Simulation summary

When Ag6PbF12 in R-3 is calculated with r2SCAN meta-GGA, the DOS at EF with SOC is 0.42 per eV per atom.

When TiMnCo₂Ir₂Al₂ in P4̄m2 is calculated with r2SCAN meta-GGA, the DOS at EF with SOC is 0.17 per eV per atom and the atomisation energy per atom including spin-orbit effects is 5.40 eV per atom.

We ran r2SCAN+rVV10 on Ag₂CuSbSe₄ in I4̄2m and found that its DOS at EF with SOC is 0.12 per eV per atom.

When Zr₆RhTe₂ in P6̄2m is calculated with r2SCAN meta-GGA, the DOS at EF with SOC is 0.60 per eV per atom.

When Ga₇Sn in Fm3̄m is calculated with r2SCAN meta-GGA, the DOS at EF with SOC is 0.40 per eV per atom.

When TbAgSn in P6₃mc is calculated with r2SCAN meta-GGA, the DOS at EF with SOC is 0.12 per eV per atom.

When Sc₂Ir₆B in Fm3̄m is calculated with r2SCAN meta-GGA, the DOS at EF with SOC is 0.44 per eV per atom and the atomisation energy per atom including spin-orbit effects is 6.64 eV per atom.

We ran r2SCAN+rVV10 on FeZnSb₆ in C2/m and found that its DOS at EF with SOC is 0.48 per eV per atom.

When LaRu₂Sb₂ in I4/mmm is calculated with r2SCAN meta-GGA, the DOS at EF with SOC is 0.44 per eV per atom.

When Ca₂Au₇Zn in P4̄m2 is calculated with r2SCAN meta-GGA, the DOS at EF with SOC is 0.40 per eV per atom.

When TlTh₂Se₆ in Immm is calculated with r2SCAN+rVV10, the DOS at EF with SOC is 0.08 per eV per atom.

When Ta4WC5 in R-3m is calculated with r2SCAN meta-GGA, the DOS at EF with SOC is 0.36 per eV per atom and the atomisation energy per atom including spin-orbit effects is 8.05 eV per atom.

When AuZnBi in R-3m is calculated with r2SCAN+rVV10, the DOS at EF with SOC is 0.42 per eV per atom.

We ran r2SCAN meta-GGA on HfMn₂Al₅ in I4/mmm and found that its DOS at EF with SOC is 0.34 per eV per atom and its atomisation energy per atom including spin-orbit effects is 4.19 eV per atom.

We ran r2SCAN meta-GGA on Mg3Sn in P63/mmc and found that its DOS at EF with SOC is 0.45 per eV per atom.

When Ta₄AlC₃ in P6₃/mmc is calculated with r2SCAN meta-GGA, the DOS at EF with SOC is 0.34 per eV per atom and the atomisation energy per atom including spin-orbit effects is 7.72 eV per atom.

When Hf2Co3Zn in R-3m is calculated with r2SCAN meta-GGA, the DOS at EF with SOC is 0.79 per eV per atom and the atomisation energy per atom including spin-orbit effects is 4.81 eV per atom.

We ran r2SCAN meta-GGA on CeHf3N4 in R-3m and found that its DOS at EF with SOC is 0.39 per eV per atom.

We ran r2SCAN meta-GGA on VPt₁₂Al₃ in P4/mmm and found that its DOS at EF with SOC is 0.58 per eV per atom and its atomisation energy per atom including spin-orbit effects is 5.49 eV per atom.

We ran r2SCAN meta-GGA on Ag₃AuIn₈ in Pm3̄m and found that its DOS at EF with SOC is 0.33 per eV per atom.

We ran r2SCAN meta-GGA on NbCrPt2 in P4/mmm and found that its DOS at EF with SOC is 0.82 per eV per atom and its atomisation energy per atom including spin-orbit effects is 5.54 eV per atom.

When FePt₄ in C2 is calculated with r2SCAN meta-GGA, the DOS at EF with SOC is 0.66 per eV per atom and the atomisation energy per atom including spin-orbit effects is 5.19 eV per atom.

We ran r2SCAN+rVV10 on Y₆As₂TeSe₃ in C2/m and found that its DOS at EF with SOC is 0.33 per eV per atom.

We ran r2SCAN meta-GGA on Sr2NiAuAs2 in P-6m2 and found that its DOS at EF with SOC is 0.40 per eV per atom.